First-principles data

1. trigonal IrRhCoCu (P3m1): DFT-PBEsol volume of the conventional unit cell 50.62 Å³, number of atoms in the cell 4
2. orthorhombic In4AlP4As (Imm2): GFN1-xTB (tight binding) unit cell volume 510.7 Å³, number of formula units Z 2